First-principles data

Formula & Space group & Case & Method & Remark & Result \\
\hline
LaZnAsO & R$\bar{3}$m, no. 166 & evaluated at temperature T = 600 K & r2SCAN & - & lattice thermal conductivity along the a axis 3.9 W/m·K; κ$_{ph}$ ∥ b 3.9 W/m·K; lattice thermal conductivity along [001] 2.1 W/m·K \\
LaPt2Ge & Pnma & - & optPBE-vdW & - & density of states within about 0.4 eV of the Fermi energy 0.367 states/eV per atom \\
Pr3Sm2Ge3 & P4/m & - & r2SCAN & - & average volume per atom 27.5 Å³/atom \\
Ag3OsI2F6 & C2/m & - & r²SCAN shifted to the HSE06 gap & - & calculated optical absorption onset relative to E$_g$ 0.08 eV; photon energy at which the direct absorption coefficient reaches 10 μm⁻¹ 4.83 eV; direct-transition absorption coefficient α(589 nm) 2.2 per μm; maximum theoretical PV efficiency for a 0.5-micrometer-thick absorber (direct absorption only) 20.7 % \\
Rh$_3$Zn$_2$In & P4/mmm, no. 123 & - & LDA & - & heat of formation -0.41 eV atom⁻¹ \\
Al$_2$B$_5$ & P6$_3$/mmc, no. 194 & - & r2SCAN & - & total magnetic moment per atom 0.00 Bohr magnetons per atom \\
ordered Ta$_{0.5}$Nb$_{0.5}$Au$_2$ & Cmmm, no. 65 & - & r2SCAN & - & resistivity–mean free path product along the worst axis 12.4 ×10⁻¹⁶ Ω m² \\
ScTiNi$_4$Al$_2$ & P4/mmm, no. 123 & - & r2SCAN & - & average volume per atom 13.0 Å³/atom \\
C$_7$H$_{12}$Cl$_6$N$_6$O$_6$ & C2, no. 5 & pressurized to 3 GPa & PET-OMat-S+D3(BJ) (machine-learned potential) & without LO-TO splitting & highest optical phonon frequency at Γ 3651 cm^-1 \\
MgBeSn$_2$As$_4$ & I$\bar{4}$, no. 82 & electrons & HSE06 + SOC & - & thermoelectric power (TEP) at 900 K with doping of 1e+18 per cubic centimetre -559 μV/K; thermoelectric power (TEP) at 900 K with doping of 1e+19 per cubic centimetre -364 μV/K; thermoelectric power (TEP) at 900 K with doping of 1e+20 per cubic centimetre -192 μV/K; thermoelectric power (TEP) at 900 K with doping of 1e+21 per cubic centimetre -105 μV/K \\
CaPd$_2$Si(110) slab & Pnma, no. 62 & - & r2SCAN & - & work function φ 3.64 eV \\
Sc$_5$HfNi$_6$ & Immm, no. 71 & - & r2SCAN & - & ⟨ε$_2$^inter⟩ (800–2500 nm) 12 \\
BiPS$_4$ & P2$_1$/c, no. 14 & - & r²SCAN+rVV10 & - & mean Bi Bader volume 21.4 Å^3; mean P Bader volume 10.1 Å^3; mean S Bader volume 29.0 Å^3 \\
HgBeS$_2$ & I$\bar{4}$2d, no. 122 & antisite S on the Hg sublattice, at the defect's most favorable μ limit & r²SCAN with HSE06 band edges & - & formation energy in the +3 charge state with the Fermi level at the valence band maximum 1.46 eV; formation energy in the +2 charge state with the Fermi level at the valence band maximum 0.85 eV; formation energy in the +1 charge state with the Fermi level at the valence band maximum 1.01 eV; formation energy in the 0 charge state with the Fermi level at the valence band maximum 1.66 eV; formation energy in the -1 charge state with the Fermi level at the valence band maximum 3.39 eV; formation energy in the -2 charge state with the Fermi level at the valence band maximum 5.40 eV \\
TiTa$_2$Te$_4$ & C2/m, no. 12 & - & r2SCAN & - & resistivity–mean free path product along the worst axis 86.2 ×10⁻¹⁶ Ω m² \\
Y$_4$RuCu & C2/c, no. 15 & - & r2SCAN & - & yttrium 4d density of states at the Fermi energy per eV per yttrium atom 0.93; ruthenium 4d density of states at the Fermi energy per eV per ruthenium atom 0.32; copper 3d density of states at the Fermi energy per eV per copper atom 0.10 \\